strontium calcium sulfide (SrCa4S5) (space group C2/m), at 300 K
functional: r²SCAN
3rd-order/2nd-order force ratio in percent for thermal displacements with classical statistics: 17
percentage of the inverse lifetime of heat-carrying phonons due to four-phonon collisions: 11
percentage contribution of tunneling to thermal conductivity: 3

lanthanum scandium ruthenium silicide (LaScRuSi2) (space group I-4m2)
functional: r²SCAN
enthalpy of formation: -0.79 eV atom⁻¹

cinnabar (HgS) (space group P3221), Ni on Hg's site
functional: r2SCAN+rVV10 with HSE06 band edges
ε(+1/0) − Ev: 0.37 eV
Ec − ε(+1/0): 1.84 eV
ε(0/−1) − Ev: 1.69 eV
Ec − ε(0/−1): 0.52 eV

cerium hafnium oxide (CeHf7O16) (space group P-1)
functional: r2SCAN shifted to the HSE06 gap
absorption threshold for vertical transitions at α = 1 μm⁻¹: 4.00 eV
computed absorption onset relative to the band gap: 0.17 eV
absorption threshold for vertical transitions at α = 10 μm⁻¹: 4.45 eV
direct absorption coefficient at 589 nm: 0.00 per μm
theoretical maximum power conversion efficiency of a 0.5 μm thick solar cell from direct absorption: 0.0 %